Simulation summary

| crystal | space group | theory | result |
|---|---|---|---|
| CdSiAsCl | P3m1 | rev-vdW-DF2 | cell volume V 205.3 Å³; number of atoms in the cell 8 |
| LuRe2 | P63/mmc | r²SCAN | unit-cell volume 214.9 Å³; number of formula units Z 4 |
| AlAu2BaSe4 | I222 | r2SCAN+rVV10 | cell volume V (16 atoms) 411.2 Å³; volume per atom 25.70 Å³ |
| Fe (iron) | Fm-3m | PET-OMat-S (machine-learned potential) | unit-cell volume (4 atoms) 41.31 Å³ |
| AgWZr2 | P4/mmm | MACE-MPA-0 (machine-learned potential) | unit-cell volume 78.65 Å³; number of atoms in the cell 4; volume per atom 19.66 Å³ |
| Ge2SbPO | Cm | LDA | unit cell volume 841.4 Å³; number of atoms in the cell 40 |
| Al2VO5 | Cmcm | r²SCAN | cell volume V (Z = 4) 320.3 Å³; volume per atom 10.01 Å³ |
| RhAsS | Pmn21 | BEEF-vdW | unit cell volume 104.7 Å³; number of atoms in the cell 6 |
| PbCu2BeSe4 | Aem2 | GGA-PBEsol | volume of the conventional unit cell 702.1 Å³; number of atoms in the cell 32 |
| coesite (SiO2) | C2/c | MACE-MPA-0+D3(BJ) (machine-learned potential) | volume of the conventional unit cell (48 atoms) 556.4 Å³ |
| TaAuLi2Te4 | I222 | r2SCAN+rVV10 | unit-cell volume 463.2 Å³; number of atoms in the cell 16 |
| MoB (molybdenum monoboride) | P-6m2 | r²SCAN | cell volume V (Z = 1) 22.70 Å³; volume per atom 11.35 Å³ |
| HgZnSSe | P63mc | PET-OMat-S (machine-learned potential) | volume of the conventional unit cell (8 atoms) 201.8 Å³; volume per atom 25.22 Å³ |
| Ga2InNSb2 | I-4m2 | GGA-PBEsol | conventional cell volume 279.6 Å³; number of formula units Z 2 |
| PdIn2 | Fm-3m | r²SCAN | unit-cell volume (Z = 4) 261.8 Å³ |
| AuAg2Sn | P3m1 | LDA | volume of the conventional unit cell 73.34 Å³; number of formula units Z 1 |
| MgPb4Se2S3 | Imm2 | PET-MAD-S 1.6 (machine-learned potential) | unit-cell volume (20 atoms) 524.0 Å³; volume per atom 26.20 Å³ |
| GaAlSc2O6 | R3 | GGA-PBE | unit cell volume (hexagonal axes) 320.5 Å³; number of formula units Z 3 |
| Os4TaHfSc2 | P4/mmm | r²SCAN | cell volume V (8 atoms) 131.0 Å³ |
| MoTiN | P4/nmm | HSE | volume of the unit cell 69.49 Å³; number of atoms in the cell 6 |
| AlRu5W4 | P4/mmm | PET-OMat-S (machine-learned potential) | unit-cell volume 147.3 Å³; number of formula units Z 1; volume per atom 14.73 Å³ |
| TaSc2B6 | P6/mmm | r²SCAN | conventional cell volume 85.95 Å³; number of atoms in the cell 9 |
| SbAsP6 | R3 | r²SCAN | volume of the conventional unit cell (hexagonal axes, Z = 3) 529.3 Å³; volume per atom 22.05 Å³ |
| AlInPAs | P3m1 | r²SCAN | unit cell volume (4 atoms) 96.94 Å³ |
| K2TiCl6 | Fm-3m | LDA | volume of the unit cell 835.7 Å³; number of atoms in the cell 36 |
| NiY2Ge2 | C2/m | r²SCAN | cell volume V 394.6 Å³; number of formula units Z 4; volume per atom 19.73 Å³ |
| HgMgLi2N2 | R3m | PET-OMat-S (machine-learned potential) | cell volume (hexagonal axes, 18 atoms) 217.3 Å³ |
| Ca2N | R-3m | PET-OMAD-S (machine-learned potential) | volume of the unit cell (hexagonal axes, 9 atoms) 223.0 Å³ |
| PbPd | Cmcm | GGA-PBEsol | unit cell volume 172.0 Å³; number of formula units Z 4 |
| CoNiAl2 | P4/mmm | SevenNet-0 (machine-learned potential) | conventional cell volume 47.41 Å³; number of atoms in the cell 4; volume per atom 11.85 Å³ |
| Ag2TlPO4 | I-42m | HSE | unit cell volume 244.5 Å³; number of formula units Z 2 |
| NiCoTi2Si2 | P21/m | GGA-PBE | volume of the conventional unit cell 157.6 Å³; number of formula units Z 2 |